[r²SCAN+rVV10] PbSnS3 (100) surface (Pnma), Pb termination above S, from the bulk band edges: conduction band minimum below the vacuum level = 4.51 eV
[r²SCAN+rVV10] ordered PbS0.5Te0.5 (001) surface (C2/m), 21.5 Å thick film: conduction band minimum below the vacuum level = 3.52 eV
[HSE06] Cu2CdSnSeS3 (010) surface (Cm), CuS termination above CuS, from the bulk band edges: conduction band minimum below the vacuum level = 5.20 eV
[HSE06] Sr6YRh(BO3)6 (31-42) surface (R-3), Sr (out of Sr2BO) termination above O, half a plane of O, half a plane of O, SrBO (out of Sr2BO) and SrB2O3, from the bulk band edges: conduction band minimum below the vacuum level = 1.51 eV
[r2SCAN] Ga4Se3Te3 (Cm), (010) surface, 8.1 Å film: conduction band minimum below the vacuum level = 3.88 eV
[MS2] AsSeCl (P21/m), sheet, layer count 1: conduction band minimum below the vacuum level = 4.75 eV
[HSE06] Ag2SnTeS2 (100) surface (Cmc21), Ag termination above S, from the bulk band edges: conduction band minimum below the vacuum level = 4.59 eV
[r2SCAN] tricalcium aluminate (101) surface (I4/mmm), AlO termination above O, from the bulk band edges: conduction band minimum below the vacuum level = 1.51 eV
[r2SCAN] La3Si6N11 (111) surface (P4bm), half a plane of N termination above 2 La, from the bulk band edges: conduction band minimum below the vacuum level = 0.91 eV
[r2SCAN] Zr3GeO8 (001) surface (I-42m), 2 O termination above ZrGe, from the bulk band edges: conduction band minimum below the vacuum level = 3.29 eV
[HSE06] SmCrS3 (001) surface (Pnma), S termination above Sm, from the bulk band edges (remark: 4f levels left out): conduction band minimum below the vacuum level = 4.31 eV
[r2SCAN] scheelite-type ScVO4 (I41/a), (001) surface, 10.5 Å film: conduction band minimum below the vacuum level = 5.33 eV
[r2SCAN] Bi10O12(SeO4)3 (100) surface (C2), BiO termination above O, from the bulk band edges: conduction band minimum below the vacuum level = 3.26 eV
[r2SCAN] Sm2SCl4 (311) surface (C2/c), half a plane of Cl termination above half a plane of Cl and SCl, from the bulk band edges (remark: 4f levels left out): conduction band minimum below the vacuum level = 3.35 eV
[HSE06] ordered Cd0.25Zn0.75Se (210) surface (P-43m), Cd (out of CdZn) termination above Se, half a plane of Zn and Se, from the bulk band edges: conduction band minimum below the vacuum level = 3.64 eV
[HSE06] SrCaCo(PO4)2 (001) surface (P-1), Co termination above O, from the bulk band edges: conduction band minimum below the vacuum level = 1.30 eV
[HSE06] thallium dihydrogen phosphate (10-2) surface (P21/c), half a plane of Tl2H termination above O, from the bulk band edges: conduction band minimum below the vacuum level = 1.12 eV
[HSE06] tetragonal BaTiO3 (P4mm), (100) surface, ending in half a plane of TiO2 over BaO, from the bulk band edges: conduction band minimum below the vacuum level = 3.21 eV; vs observed: BaTiO3 (P4mm): surface electron affinity 3.82 eV
[r2SCAN] RbPbIO6 (0001) surface (P6322), half a plane of Rb termination above 3 O, from the bulk band edges: conduction band minimum below the vacuum level = 3.31 eV
[r2SCAN] gallium phosphide (100) surface, half a plane of Ga termination above P, from the bulk band edges: conduction band minimum below the vacuum level = 3.22 eV; vs observed: surface electron affinity 3.4 eV ((100) face, cleaned and annealed surface, UV photoemission)
[HSE06] BaZrSi2O7 (P21/c), (010) surface, ending in Zr over Ba, from the bulk band edges: conduction band minimum below the vacuum level = -0.62 eV
[r2SCAN] Gd5Y3O12 (I212121), (101) surface, ending in GdO3 over 2 Gd, from the bulk band edges: conduction band minimum below the vacuum level = 0.68 eV
[r²SCAN+U] Mn2GeO4 (Pbam), (101) surface, ending in O over O, from the bulk band edges: conduction band minimum below the vacuum level = 3.21 eV
[HSE06] SrHgGeSe4 (Ama2), (100) surface, ending in half a plane of Sr over Se, from the bulk band edges: conduction band minimum below the vacuum level = 2.90 eV
[r2SCAN] Ca3STe2 (11-20) surface (P-3m1), 6.4 Å thick film: conduction band minimum below the vacuum level = 2.68 eV
[rMS-RPBEl] ordered GeSe0.5Te0.5, sheet: conduction band minimum below the vacuum level = 3.55 eV
[HSE06] Sr3Ga2P4 (101) surface (C2/c), Ga termination above P, from the bulk band edges: conduction band minimum below the vacuum level = 2.09 eV
[HSE06] anduoite (ruthenium diarsenide), (010) facet, As termination above Ru, from the bulk band edges: conduction band minimum below the vacuum level = 4.86 eV
[HSE06] CuCo3(PO4)4 (010) surface (Pm), 2 O termination above Co2P2O4, 2 O and 2 O, from the bulk band edges: conduction band minimum below the vacuum level = 7.80 eV
[PBEsol] CaSnTeO6 (11-20) surface (P312), 5.3 Å thick film: conduction band minimum below the vacuum level = 5.52 eV
[r²SCAN+rVV10] Ba2ZrS4 (I4/mmm), (001) surface, ending in S over Ba, from the bulk band edges: conduction band minimum below the vacuum level = 3.77 eV
[GAM] AgZnPS4 (100) surface (I-4), 14.2 Å thick film: conduction band minimum below the vacuum level = 3.48 eV